DFT results

Sc3Au2Ga4 in C2/m by r2SCAN meta-GGA => modulus of rigidity (G) 54.6 GPa, modulus of elasticity 139 GPa, Poisson's ratio 0.27, theoretical density 8.20 g/cc, K 96.8 GPa, universal elastic anisotropy index 0.26
Sr3LaY3Te8 (strontium lanthanum yttrium telluride) in R-3m by r2SCAN+rVV10 => modulus of the lanthanum nuclear quadrupole coupling e²Qq/h 2.16 MHz, highest La NQR frequency 0.462 MHz, electric field gradient (EFG) Vzz at yttrium nuclei 1.49 ×10²¹ V/m², electric field gradient asymmetry η at the yttrium nucleus 0.93